strontium vanadium oxide (Sr2VO4) [P21/c, No. 14] was studied in r2SCAN+U, where its elastic tensor component C11 equals 150 GPa, its elastic tensor component C12 equals 50.3 GPa, its elastic tensor component C13 equals 59.6 GPa, its elastic tensor component C22 equals 176 GPa, its elastic tensor component C23 equals 54.0 GPa and its elastic tensor component C33 equals 131 GPa.